DFT results

compound, space group, theory, phonon entropy Sph(50 K) [J/(mol K)], phonon entropy Sph(100 K) [J/(mol K)], phonon entropy Sph(200 K) [J/(mol K)], phonon entropy Sph(298 K) [J/(mol K)], phonon entropy Sph(600 K) [J/(mol K)], phonon entropy Sph(1000 K) [J/(mol K)]
NiSiSe3, C2/m, r2SCAN+rVV10, 20.5, 56.0, 115.0, 158.0, 240.0, 302.5